Computed values

Sc<sub>6</sub>RhAl<sub>2</sub> (P-62m) | r2SCAN | Rh local moment 0.09 μB | Al local moment -0.07 μB
ScPaMoO6 (P-31c) | r2SCAN | Sc local moment 0.04 μB | Pa local moment 0.12 μB | Mo local moment 0.97 μB
CsTlPaBr6 (P-31c) | r²SCAN+rVV10 | Pa local moment 0.97 μB
RbMoF<sub>6</sub> (Immm) | r²SCAN+U | Mo local moment 0.53 μB
CsKNbF<sub>6</sub> (P-31c) | r2SCAN | Nb local moment 0.49 μB
VMnNi<sub>6</sub> (P4/mmm) | r2SCAN | V local moment -0.17 μB | Mn local moment 3.71 μB
C<sub>8</sub>H<sub>8</sub>CuN<sub>6</sub>O<sub>4</sub> (P2<sub>1</sub>/c) | r²SCAN+rVV10 | Cu local moment 0.58 μB
Tl<sub>2</sub>PbNpF<sub>8</sub> (I-4m2) | r2SCAN | Np local moment 2.65 μB